Calculated properties

According to r2SCAN, YRhAu2 (space group P4/mmm) has an E above hull of 0.0 meV per atom, a crystal binding energy relative to isolated atoms of 4.82 eV atom⁻¹, a total density of states (TDOS) at EF of 0.14 per eV per atom, an unrenormalised electronic heat capacity coefficient of 1.32 mJ/(mol K²), a mass per unit volume of 13.43 g/cm^3 and an E_form (SOC) of -0.732 eV atom⁻¹.
At the r²SCAN, harmonic, at constant volume level, ZnSnO2F2 (space group Pmma) (element: Sn) shows an isochoric heat capacity at 298 K from r2SCAN harmonic lattice dynamics of 120.0 J/(mol K).